Calculated properties

## gallium(III) antimonide (GaSb), vacancy–Si complex (V_Sb–Si_Sb)
DFT (r2SCAN) results
remark: Si_Sb–v_Sb can rearrange into a lower defect
metastable (+2/+1) double donor level above the valence band: -0.02 eV
metastable (0/-1) acceptor level above the valence band: 0.42 eV

## rutile germanium(IV) oxide, N–Al complex (N_O–Al_Ge)
DFT (r2SCAN) results
metastable (+2/+1) double donor level above the valence band: 0.09 eV

## hafnon (hafnium(IV) silicate), H–Ti complex (H_i–Ti_Hf)
hybrid DFT (HSE06) results
metastable (0/-1) acceptor level above the valence band: 5.78 eV
metastable (0/-1) acceptor level below the conduction band: 1.46 eV
metastable (-1/-2) double acceptor level above the valence band: 4.71 eV
metastable (-1/-2) double acceptor level below the conduction band: 2.53 eV

## ordered Hf0.5Zr0.5O2 (Pc), oxygen–hafnium divacancy (V_O–V_Hf), modeled as an ordered alloy
DFT (r2SCAN) results
remark: the host may rearrange around v_Hf–v_O(0)
metastable (0/-1) acceptor level above the valence band: 0.65 eV

## baddeleyite (zirconium(IV) oxide), H–Cl complex (H_i–Cl_O)
DFT (r2SCAN) results
metastable (+4/+3) transition level above the valence band: -0.36 eV
metastable (+3/+2) triple donor level above the valence band: -0.31 eV
metastable (+2/+1) double donor level above the valence band: 3.85 eV
metastable (+1/0) donor level above the valence band: 2.24 eV

## zinc monoselenide (ZnSe), In–Cl complex (In_Zn–Cl_Se)
DFT (r2SCAN) results
metastable (+2/+1) double donor level above the valence band: 1.21 eV
metastable (+1/0) donor level above the valence band: 1.22 eV

## gallium mononitride (GaN), In–F complex (In_Ga–F_N)
hybrid DFT (HSE06) results
metastable (+2/+1) double donor level above the valence band: 2.51 eV
metastable (+2/+1) double donor level below the conduction band: 0.68 eV
metastable (+1/0) donor level above the valence band: 2.19 eV
metastable (+1/0) donor level below the conduction band: 1.01 eV

## anatase TiO2 (I41/amd), vacancy of O next to a vacancy of Ti
hybrid DFT (HSE06) results
remark: the host may rearrange around v_O–v_Ti(0)
metastable (0/-1) acceptor level above the valence band: 2.32 eV
metastable (0/-1) acceptor level below the conduction band: 1.33 eV

## zinc monoxide (ZnO), vacancy–Si complex (V_O–Si_Zn)
hybrid DFT (HSE06) results
metastable (+3/+2) triple donor level above the valence band: 1.19 eV
metastable (+3/+2) triple donor level below the conduction band: 1.34 eV

## rutile tin(IV) oxide (P4_2/mnm), Ta–N complex (Ta_Sn–N_O)
hybrid DFT (HSE06) results
metastable (+2/+1) double donor level above the valence band: 0.38 eV
metastable (+2/+1) double donor level below the conduction band: 2.46 eV

## beta-gallium sesquioxide (C2/m), Ga–C complex (Ga_i–C_O)
DFT (r2SCAN) results
remark: C_O–Ga_i(+6) may not be converged
metastable (+6/+5) transition level above the valence band: 0.65 eV

## zinc-blende GaAs (F-43m), vacancy of As next to a vacancy of Ga
hybrid DFT (HSE06) results
metastable (0/-1) acceptor level above the valence band: 0.99 eV
metastable (0/-1) acceptor level below the conduction band: 0.36 eV
metastable (-1/-2) double acceptor level above the valence band: 0.51 eV
metastable (-1/-2) double acceptor level below the conduction band: 0.83 eV

## hexagonal La2O3 (P-3m1), Al on La's site next to Al on La's site
hybrid DFT (HSE06) results
metastable (0/-1) acceptor level above the valence band: 5.22 eV
metastable (0/-1) acceptor level below the conduction band: 0.08 eV

## monoclinic hafnium(IV) oxide (P2_1/c), Zr–Ba complex (Zr_Hf–Ba_Hf)
PBE0 results
remark: the host may rearrange around Ba_Hf–Zr_Hf(0)
metastable (0/-1) acceptor level above the valence band: 2.00 eV

## low quartz (silicon(IV) oxide), vacancy–As complex (V_Si–As_Si)
DFT (r2SCAN) results
remark: As_Si–v_Si(-3) may not be converged
metastable (-2/-3) triple acceptor level above the valence band: 4.27 eV
metastable (-3/-4) transition level above the valence band: 6.28 eV

## aluminium nitride (AlN), vacancy–C complex (V_Al–C_N)
DFT (r2SCAN) results
remark: C_N–v_Al(+2) can rearrange into a lower defect; C_N–v_Al(+2) may not be converged; C_N–v_Al can rearrange into a lower defect
metastable (+2/+1) double donor level above the valence band: 2.53 eV

## 4H-carborundum, H–Si complex (H_i–Si_C)
DFT (r2SCAN) results
metastable (+1/0) donor level above the valence band: 1.72 eV
metastable (0/-1) acceptor level above the valence band: 1.20 eV

## cadmium(II) telluride (CdTe), vacancy–As complex (V_Te–As_Te)
hybrid DFT (HSE06) results
remark: the host may rearrange around As_Te–v_Te(-1)
metastable (0/-1) acceptor level above the valence band: 0.85 eV
metastable (0/-1) acceptor level below the conduction band: 0.66 eV

## InGaZnO4 (P2/m), vacancy of Ga next to interstitial H, an ordered alloy
DFT (r2SCAN) results
remark: the host may rearrange around v_Ga–H_i(+1); the host may rearrange around v_Ga–H_i(0)
metastable (+1/0) donor level above the valence band: -0.15 eV

## α-aluminum(III) oxide, C–C complex (C_O–C_O)
DFT (r2SCAN) results
remark: C_O–C_O(-4) may not be converged; a level of C_O–C_O may be missing
metastable (-3/-4) transition level above the valence band: 5.27 eV

## C-type yttrium sesquioxide, H–vacancy complex (H_i–V_Y)
hybrid DFT (HSE06) results
remark: the host may rearrange around v_Y–H_i(+1)
metastable (+1/0) donor level above the valence band: 1.73 eV
metastable (+1/0) donor level below the conduction band: 3.93 eV

## zinc-blende ZnS (F-43m), vacancy–Al complex (V_Zn–Al_Zn)
DFT (r2SCAN) results
remark: the host may rearrange around Al_Zn–v_Zn(+1)
metastable (+1/0) donor level above the valence band: -0.01 eV

## β-trisilicon tetranitride (P6_3/m), vacancy–P complex (V_Si–P_Si)
hybrid DFT (HSE06) results
remark: P_Si–v_Si(-5) may not be converged; P_Si–v_Si can rearrange into a lower defect
metastable (-4/-5) transition level above the valence band: 4.99 eV
metastable (-4/-5) transition level below the conduction band: 0.79 eV

## sinoite (disilicon dinitride oxide), vacancy–F complex (V_O–F_O)
DFT (r2SCAN) results
metastable (+3/+2) triple donor level above the valence band: 0.44 eV
metastable (+2/+1) double donor level above the valence band: -0.06 eV
metastable (+1/0) donor level above the valence band: 4.03 eV
metastable (0/-1) acceptor level above the valence band: 2.23 eV

## gallium monophosphide (GaP), S–S complex (S_P–S_P)
hybrid DFT (HSE06) results
metastable (+2/+1) double donor level above the valence band: 1.91 eV
metastable (+2/+1) double donor level below the conduction band: 0.33 eV

## zinc-blende InP (F-43m), Se on P's site next to a vacancy of P
hybrid DFT (HSE06) results
metastable (+2/+1) double donor level above the valence band: 0.95 eV
metastable (+2/+1) double donor level below the conduction band: 0.40 eV

## zinc telluride (ZnTe), Cl–Al complex (Cl_Te–Al_Zn)
hybrid DFT (HSE06) results
remark: Al_Zn–Cl_Te can rearrange into a lower defect
metastable (+2/+1) double donor level above the valence band: 1.72 eV
metastable (+2/+1) double donor level below the conduction band: 0.52 eV

## bixbyite diindium trioxide, vacancy–C complex (V_O–C_O)
DFT (r2SCAN) results
remark: C_O–v_O(+6) may not be converged
metastable (+7/+6) transition level above the valence band: -0.14 eV
metastable (+6/+5) transition level above the valence band: 0.65 eV